Computed values

ZrO2 in P42/nmc, no. 137 by PET-MAD-S 1.6 (machine-learned potential) → unit cell volume (Z = 2) 67.85 Å³
Cs2InPu3O12 in R-3m, no. 166 by DFT-r2SCAN → unit cell volume (hexagonal axes) 981.2 Å³, number of atoms in the cell 54, volume per atom 18.17 Å³
Ca2PdC6 in P-6m2 by DFT-r2SCAN → unit-cell volume 129.7 Å³, number of formula units Z 1
MnGa2GeO6 in P-6m2 by PET-OMat-S (machine-learned potential) → volume of the conventional unit cell (10 atoms) 114.7 Å³
Na3Sr3AsSb2 in P-62m, no. 189 by DFT (LDA) → conventional cell volume (9 atoms) 256.8 Å³, volume per atom 28.53 Å³
CdPdF6 in R-3, no. 148 by r2SCAN+rVV10 → unit-cell volume (hexagonal axes) 312.5 Å³, number of atoms in the cell 24
rhombohedral graphite (C) by DFT (LDA) → volume of the conventional unit cell (hexagonal axes, 6 atoms) 51.57 Å³
La16AgNi7O32 in P-1, no. 2 by r2SCAN+U → unit-cell volume 780.1 Å³, number of atoms in the cell 56
Hf2RuNiBi2 in I-42d, no. 122 by optB88-vdW → unit cell volume 513.3 Å³, number of formula units Z 4, volume per atom 21.39 Å³
3C-Ag by RPBE → unit cell volume (4 atoms) 75.34 Å³, volume per atom 18.83 Å³
Pt in Fm-3m, no. 225 by SevenNet-l3i5 (machine-learned potential) → unit cell volume (4 atoms) 62.90 Å³
AuCuSeS3 in P21/m by r2SCAN+rVV10 → unit cell volume 238.6 Å³, number of atoms in the cell 12
Mg3Zn3S5Se in P3m1, no. 156 by DFT-PBE → unit-cell volume (12 atoms) 266.1 Å³
Ca3MgSn2 in Ibam by DFT-r2SCAN → volume of the conventional unit cell 732.2 Å³, number of atoms in the cell 24, volume per atom 30.51 Å³
Ti19Ge4N16 in R-3m, no. 166 by DFT-PBEsol → cell volume (hexagonal axes) 1226 Å³, number of formula units Z 3, volume per atom 10.48 Å³
GeSi13 in Cm, no. 8 by Tersoff (force field) → unit cell volume 565.8 Å³, number of atoms in the cell 28
LiSbSi2O6 in Pbcn, no. 60 by DFT-r2SCAN → volume of the conventional unit cell 510.4 Å³, number of atoms in the cell 40
ThPt2Ge2 in P4/nmm, no. 129 by DFT-r2SCAN → unit cell volume 190.6 Å³, number of atoms in the cell 10
Bi16FeGe16Te47 in P1, no. 1 by r2SCAN+rVV10 → unit cell volume (80 atoms) 2690 Å³, volume per atom 33.62 Å³
TaNbCo2 in P21/m, no. 11 by DFT-r2SCAN → unit-cell volume 113.0 Å³, number of formula units Z 2
Ti2Ge in I4/mmm, no. 139 by DFT (LDA) → cell volume V 90.91 Å³, number of formula units Z 2, volume per atom 15.15 Å³
CsRb4AuAs2 in R-3m, no. 166 by r2SCAN+rVV10 → cell volume (hexagonal axes, 24 atoms) 849.8 Å³, volume per atom 35.41 Å³
MnCu in R-3m, no. 166 by PET-MAD-S 1.6 (machine-learned potential) → volume of the unit cell (hexagonal axes, Z = 3) 66.45 Å³
C14 Laves phase TiFe2 by DFT-PBE → unit cell volume 154.1 Å³, number of formula units Z 4, volume per atom 12.84 Å³